Simulation summary

Formula  Space group  System  Method  Remark  Highest power factor over relaxation time (300 K) [×10¹⁰ W/(m K² s)]  Highest power factor over relaxation time (600 K) [×10¹⁰ W/(m K² s)]  Highest power factor over relaxation time (900 K) [×10¹⁰ W/(m K² s)]
BiCa4SbO  #107  n-type conduction  r2SCAN + SOC  The undoped crystal's own electrons and holes change the coefficient by 10 μV/K or more up to 10¹⁸ per cm³ at 900 K, and the second set's often at heavier doping and lower temperature too. Those values hang on the gap, and on giving electrons and holes the same relaxation time. r2SCAN usually makes a gap too narrow. HSE06 gives these bands a gap of 1.09 eV  3.5  13  27